HISS gives altaite (PbTe) a unit cell volume of 274.5 Å³ and a number of formula units Z of 4. PBEsol predicts that BaCaCd₂Ag₂ (#164) has a unit cell volume (6 atoms) of 160.8 Å³ and a volume per atom of 26.80 Å³. PET-OMat-S (machine-learned potential) predicts that PdAg (#187) has a volume of the unit cell of 32.88 Å³, a number of formula units Z of 1 and a volume per atom of 16.44 Å³. r2SCAN predicts that La₂AcO₄Br (#123) has a unit cell volume of 166.7 Å³ and a number of formula units Z of 1. EAM (force field) predicts that NiAl₇ (#12) has a conventional cell volume (Z = 2) of 255.3 Å³. r2SCAN gives W₅Mo₄ (#139) a cell volume (18 atoms) of 284.2 Å³. PBE+D3(BJ) predicts that MgHgO₁₀ (#12) has a unit cell volume (24 atoms) of 316.8 Å³ and a volume per atom of 13.20 Å³. r2SCAN predicts that Tm₉Fe₁₀Ge₁₀ (#71) has a unit cell volume (Z = 2) of 1008 Å³. PBEsol gives Li2GeSSe2 (Cmc21) a unit cell volume (24 atoms) of 534.2 Å³ and a volume per atom of 22.26 Å³. HSE06+D3 gives TaCl₄ (#12) a volume of the conventional unit cell of 476.4 Å³ and a number of formula units Z of 4. PBE+D3(BJ) gives Sb₂Se (#129) a unit-cell volume (6 atoms) of 152.3 Å³. r2SCAN gives AgTiVO₅ (#62) a unit cell volume of 422.1 Å³ and a number of formula units Z of 4. PBEsol gives WTeO₆ (#225) a cell volume V of 433.8 Å³ and a number of formula units Z of 4. r2SCAN predicts that Y₃CO (#12) has a unit cell volume of 377.4 Å³ and a number of formula units Z of 4. r2SCAN gives Li₃Be₃As₂P (#67) a unit cell volume (Z = 4) of 502.6 Å³. LDA gives In4NSb2As (Cm) a volume of the conventional unit cell of 425.5 Å³ and a number of formula units Z of 2. PBEsol predicts that Au₂C₃I (#166) has a volume of the unit cell (hexagonal axes, Z = 6) of 566.6 Å³. optB88-vdW gives Cs2LiInCl6 (Fm-3m) a unit cell volume of 1103 Å³ and a number of formula units Z of 4. r²SCAN+D4 predicts that Al₂Te₄O₁₁ (#1) has a unit cell volume of 275.4 Å³ and a number of formula units Z of 1. HSE06 predicts that Ta₈Si₃C (#164) has a unit-cell volume of 199.4 Å³ and a number of formula units Z of 1. PBEsol gives CaGa₃Al (#107) a unit cell volume of 199.3 Å³ and a number of atoms in the cell of 10. SevenNet-l3i5 (machine-learned potential) predicts that Ti₈SiC₃ (#166) has a volume of the unit cell (hexagonal axes) of 555.7 Å³ and a number of formula units Z of 3. r2SCAN gives Sr₂Pd₅Sb₃ (#72) a volume of the unit cell (Z = 4) of 898.8 Å³. r2SCAN predicts that RbAlSiO4 (Pna21) has a unit-cell volume of 429.2 Å³ and a number of atoms in the cell of 28.